First-principles data

formula	symmetry	system	theory	surface energy σ [J/m²]
(001) AgGaSe3Zn surface	#8	-	r2SCAN	0.42
(001) zinc azide surface	#14	N termination above N, N (out of 3 N), N, 2 N (out of 3 N), Zn and N	r²SCAN+rVV10	0.25
(10-10) Bi2CoTm6 surface	#189	Tm termination above Bi	r²SCAN+rVV10	1.09
(100) Mg2P4SiSn surface	#82	-	r2SCAN	1.05